DFT results

PET-OMat-S (machine-learned potential) gives CsCl-type CsI (Pm-3m, No. 221) a unit-cell volume of 102.2 Å³, a number of formula units Z of 1 and a volume per atom of 51.08 Å³. r²SCAN predicts that TbTi4N6 (C2/m, No. 12) has a unit-cell volume (22 atoms) of 251.7 Å³. r²SCAN predicts that ScSn2 (Fd-3m, No. 227) has a unit-cell volume (24 atoms) of 617.5 Å³. r²SCAN+U predicts that Tl2NpO2Cl4 (C2/m, No. 12) has a unit-cell volume of 463.3 Å³ and a number of formula units Z of 2. GGA-PBE predicts that TaWMo2Si8 (I-4m2, No. 119) has a unit-cell volume (Z = 2) of 333.5 Å³. SevenNet-l3i5 (machine-learned potential) gives Tl (P6_3/mmc, No. 194) a unit-cell volume of 62.50 Å³ and a number of atoms in the cell of 2. r²SCAN gives Ti6NbAl3 (P2_1/m, No. 11) a unit-cell volume of 334.4 Å³ and a number of formula units Z of 2. HSE06 predicts that Al4CoNi (P2/m, No. 10) has a unit-cell volume of 76.36 Å³, a number of atoms in the cell of 6 and a volume per atom of 12.73 Å³. PET-OMat-S (machine-learned potential) predicts that Zn5S4Se (R3m, No. 160) has a unit-cell volume (hexagonal axes) of 626.0 Å³, a number of atoms in the cell of 30 and a volume per atom of 20.87 Å³. r²SCAN+U gives MgGaCrO4 (P4122) a unit-cell volume of 283.1 Å³ and a number of formula units Z of 4. r²SCAN+rVV10 gives In4Sb3As (P-43m) a unit-cell volume of 263.8 Å³ and a number of atoms in the cell of 8. r²SCAN gives Li6MgTiN4 (P-43m, No. 215) a unit-cell volume of 112.6 Å³ and a number of atoms in the cell of 12. r²SCAN predicts that double perovskite NaCa2IO6 has a unit-cell volume (20 atoms) of 252.0 Å³. GGA-PBE predicts that CsH2AsO4 (P2_1/m, No. 11) has a unit-cell volume of 268.9 Å³ and a number of formula units Z of 2. r²SCAN+rVV10 gives Tl4SnS3 (P2_1/c, No. 14) a unit-cell volume (32 atoms) of 886.4 Å³. r²SCAN gives Li5Ta6Se12 (Pnnm, No. 58) a unit-cell volume of 863.0 Å³, a number of formula units Z of 2 and a volume per atom of 18.76 Å³.